compound; space group; system; method; remark; result
ordered BaPd3Sb0.5As0.5; R-3m; -; r2SCAN; -; density of states at the Fermi level with spin-orbit coupling 0.52 per eV per atom
rock salt protactinium monocarbide; -; -; r2SCAN; -; "interband part of Im ε(ω) at a photon energy of 0.5 eV 0.17; interband part of Im ε(ω) at a photon energy of 0.75 eV 0.34; interband part of Im ε(ω) at a photon energy of 1 eV 2.8; interband part of Im ε(ω) at a photon energy of 1.25 eV 14; interband part of Im ε(ω) at a photon energy of 1.5 eV 17; interband part of Im ε(ω) at a photon energy of 2 eV 9.4"
NaMg4Sb3; R-3m; -; PBEsol; -; electron effective mass m* 0.27 m₀
Mg2ZrO4; C2/m; electrons as charge carriers; r2SCAN + spin-orbit coupling; -; "max. power factor/τ (T = 300 K) 6.2 ×10¹⁰ W/(m K² s); max. power factor/τ (T = 600 K) 19 ×10¹⁰ W/(m K² s); max. power factor/τ (T = 900 K) 31 ×10¹⁰ W/(m K² s)"
In2Te; Cmcm; +1% biaxial strain in the (100) plane; vdW-DF-cx; -; "average DOS within approximately ±0.2 eV of the Fermi level 0.413 states/eV per atom; total energy per atom referenced to zero strain 1.074 meV per atom; average in-plane stress (σxx + σyy)/2 (tensile > 0) 0.518 GPa"
melt-quenched amorphous Si-Ge-Ti-Ba-O (cation ratio Si:Ge:Ti:Ba = 50:22:22:6); -; -; r2SCAN with HSE06's shift; a learned potential made the glass; "calculated optical gap E_opt from Tauc extrapolation 4.875 eV; index of refraction at 633 nm 1.676"
Re4CoNiSn6; Immm; -; r2SCAN; doubtful: the cell and its end members may not have kept one structure; ΔH_mix relative to Re2CoSn3 (Cmmm) and Re2NiSn3 (Cmmm) -7.594 meV per atom
I41md TaAs(101) on P21/c SrBiO3(10-1); -; -; r2SCAN+rVV10; this method failed a lab check: work of separation; separation work 3.80 J/m^2